| compound | symmetry | case | theory | remark | result |
|---|---|---|---|---|---|
| cubic K₄Na₄Tl₃InAl₄F₂₄ | P4̄3m | - | r2SCAN+rVV10 | - | density 4.73 g cm⁻³; formation energy ΔEcp relative to the most competing phases 11 meV atom⁻¹; cohesive energy 4.60 eV per atom |
| cubic MnRuIrSn | F4̄3m | - | DFT (r2SCAN) | - | electronic density of states at the Fermi level N(EF) 0.47 per eV per atom |
| trigonal In₂C₃Te₃ | P3m1 | temperature: 300 | r2SCAN+rVV10 | - | r2SCAN BTE 4ph share of heat-carrying phonon scattering at T = 300 K 3.7 %; phonon mean free path at 50% cumulative lattice thermal conductivity at 300 K (BTE, r2SCAN) 161.7 nm |
| Ag2GeO3 | P212121 | C on O's site, site 4a at 0.19 0.64 0.71 | r2SCAN with HSE06 band edges | - | transition level ε(+2/+1) measured from the VBM 0.41 eV; transition level ε(+2/+1) measured down from the CBM 0.90 eV; transition level ε(+1/0) measured from the VBM 0.71 eV; transition level ε(+1/0) measured down from the CBM 0.60 eV |
| trigonal Ti₄CBi₂N | P3̄m1 | - | DFT (r2SCAN) | - | reflectivity at 450 nm 48 %; reflectivity at 550 nm 53 %; reflectivity at 633 nm 55 %; reflectivity at 650 nm 56 % |
| Ca2CuZn | P4/mmm | - | DFT (r2SCAN) | - | magnitude of CQ(Cu) 4.60 MHz; highest nuclear quadrupole resonance frequency of copper 2.30 MHz; principal component of the electric field gradient at the zinc site -0.49 ×10²¹ V/m²; EFG asymmetry parameter η at the Zn site 0.00; magnitude of CQ(Zn) 1.43 MHz; highest nuclear quadrupole resonance frequency of zinc 0.430 MHz |
| tetragonal Ca₂Au₃Zn₄Al | P4̄m2 | - | DFT (r2SCAN) | - | avg. Bader vol. (Ca) 14.2 Å^3; avg. Bader vol. (Au) 28.1 Å^3; avg. Bader vol. (Zn) 17.1 Å^3; avg. Bader vol. (Al) 14.0 Å^3 |
| monoclinic MoW₂Mn₆Si₃ | C2/m | - | DFT (r2SCAN) | - | N(E) within ~0.4 eV of EF 0.454 states/eV per atom; polycrystalline shear modulus in the Voigt-Reuss-Hill approximation 156.2 GPa; Young's modulus E in the Hill approximation 396.6 GPa; mixing enthalpy with respect to P4/mmm WMn₂Si and P4/mmm MoMn₂Si 0.340 meV atom⁻¹; Poisson's ratio (Voigt–Reuss–Hill average) 0.270; isotropic aggregate VP 6.969 km s⁻¹ |
| monoclinic Y₄NiS₃ | P2/c | - | DFT (r2SCAN) | - | magnetization M 0.00 Bohr magnetons per atom |
| rhombohedral CsNCO | R3m | - | vdW-DF2 | - | atomic volume 27.6 Å3/atom |
| tetragonal Al₃BN₂P₂ | P4̄m2 | - | DFT-PBEsol | without LO-TO splitting | highest Γ-point phonon frequency 717 1/cm |
| monoclinic PdSe₂O₅ | C2/c | substitutional F impurity at the O site, site 8f at 0.13 0.23 0.13 | r2SCAN+rVV10 with HSE06 band edges | - | transition level ε(+1/0) measured from the VBM 1.64 eV; transition level ε(+1/0) measured down from the CBM 1.21 eV; transition level ε(0/−1) measured from the VBM 2.04 eV; transition level ε(0/−1) measured down from the CBM 0.81 eV |